First-principles data

We ran hybrid DFT (HSE06) on SiGe<sub>3</sub> in R-3m and found that its volume of the conventional unit cell (hexagonal axes) is 532.0 Å³ and its number of atoms in the cell is 24.
We ran DFT (PBEsol) on Ga<sub>3</sub>InO<sub>6</sub> in R3 and found that its conventional cell volume (hexagonal axes) is 312.9 Å³, its number of formula units Z is 3 and its volume per atom is 10.43 Å³.
We ran rev-vdW-DF2 on VIn<sub>2</sub>PO<sub>8</sub> in Amm2 and found that its cell volume is 314.8 Å³, its number of formula units Z is 2 and its volume per atom is 13.12 Å³.
We ran hybrid DFT (HSE06) on TiCrSiC<sub>3</sub> in P3m1 and found that its unit cell volume (Z = 1) is 69.17 Å³ and its volume per atom is 11.53 Å³.
When Au<sub>7</sub>Mn in I4/mmm is calculated with MACE-MPA-0 (machine-learned potential) (remark: doubtful), the volume of the unit cell is 284.6 Å³ and the number of atoms in the cell is 16.
We ran PBE+D3(BJ) on FeTaP2I2 in P-6m2 and found that its conventional cell volume is 123.9 Å³ and its number of formula units Z is 1.
When FeZrO3 in R-3 is calculated with SevenNet-0 (machine-learned potential) (remark: not the ground state), the unit cell volume (hexagonal axes, 30 atoms) is 374.9 Å³ and the volume per atom is 12.50 Å³.
When Ir<sub>3</sub>MoZr<sub>4</sub> in I4/mmm is calculated with DFT (PBEsol), the cell volume (16 atoms) is 278.8 Å³ and the volume per atom is 17.42 Å³.
When GaNi<sub>2</sub>W in P4/mmm is calculated with MS2, the unit cell volume (Z = 1) is 48.97 Å³.
We ran DFT (PBEsol) on La3CuGeS7 in P63 and found that its volume of the conventional unit cell (Z = 2) is 527.0 Å³.
When AgPtMg<sub>2</sub> in P4/mmm is calculated with DFT (PBEsol), the cell volume V (Z = 1) is 66.10 Å³ and the volume per atom is 16.52 Å³.
We ran DFT (PBEsol) on Ba2SrSi6 in P-3m1 and found that its unit-cell volume (Z = 1) is 214.9 Å³.
We ran DFT (r2SCAN) on La2Lu5Pd4 in I4/mmm and found that its volume of the unit cell is 524.9 Å³ and its number of formula units Z is 2.
We ran revPBE on rock-salt HgS in Fm-3m and found that its unit cell volume (8 atoms) is 171.6 Å³ and its volume per atom is 21.45 Å³.
When AgErOS in I-4m2 is calculated with DFT (PBE), the cell volume V is 288.3 Å³ and the number of formula units Z is 4.
When Nb<sub>3</sub>MnS<sub>6</sub> in P6<sub>3</sub>22 is calculated with DFT (r2SCAN), the cell volume is 369.0 Å³ and the number of atoms in the cell is 20.
We ran DFT (PBEsol) on CoFe<sub>4</sub> in I4/m and found that its unit cell volume (10 atoms) is 110.0 Å³ and its volume per atom is 11.00 Å³.
When Mo<sub>2</sub>RuNb in F-43m is calculated with DFT (r2SCAN), the unit cell volume is 250.5 Å³ and the number of formula units Z is 4.
When CoCdCsH<sub>6</sub> in P312 is calculated with DFT (PBEsol), the cell volume (Z = 1) is 118.8 Å³.
We ran PBE+D3(BJ) on GaB<sub>3</sub>N<sub>2</sub>P<sub>2</sub> in Cm and found that its cell volume V is 191.6 Å³ and its number of atoms in the cell is 16.
When TiHf<sub>2</sub>Ge<sub>2</sub> in P4/mbm is calculated with hybrid DFT (HSE06), the volume of the unit cell is 179.0 Å³, the number of formula units Z is 2 and the volume per atom is 17.90 Å³.
When BeHg<sub>2</sub>SSe<sub>2</sub> in P3m1 is calculated with PET-MAD-S 1.6 (machine-learned potential), the unit cell volume (12 atoms) is 288.9 Å³ and the volume per atom is 24.07 Å³.
When Bi<sub>3</sub>Ag<sub>4</sub>Li<sub>2</sub>Rb<sub>6</sub>Sb in Cm is calculated with MACE-MPA-0 (machine-learned potential) (remark: doubtful: it relaxed to a cell whose proportions differ from the given one's by over 8%), the cell volume V (Z = 2) is 1181 Å³.
We ran SevenNet-0 (machine-learned potential) on Bi<sub>2</sub>O<sub>2</sub>Se in I4/mmm and found that its volume of the conventional unit cell is 190.8 Å³, its number of formula units Z is 2 and its volume per atom is 19.08 Å³.